Calculated properties

Crystal; Space group; Theory; Result
BaNpO8P2; C2/c; r²SCAN; "average on-site harmonic force constant for barium 65 N/m; average on-site harmonic force constant for neptunium 308 N/m; average on-site harmonic force constant for phosphorus 989 N/m; average on-site harmonic force constant for oxygen 322 N/m"
HO2Rh; Pmn21; r²SCAN; "average on-site harmonic force constant for rhodium 508 N/m; average on-site harmonic force constant for oxygen 329 N/m; average on-site harmonic force constant for hydrogen 146 N/m"
GaO4VZn; C2/m; r2SCAN+U; "average on-site harmonic force constant for zinc 162 N/m; average on-site harmonic force constant for gallium 270 N/m; average on-site harmonic force constant for vanadium 338 N/m; average on-site harmonic force constant for oxygen 220 N/m"
AgAsIn2Te2; I-4m2; r2SCAN+rVV10; "average on-site harmonic force constant for silver 56 N/m; average on-site harmonic force constant for indium 118 N/m; average on-site harmonic force constant for arsenic 141 N/m; average on-site harmonic force constant for tellurium 111 N/m"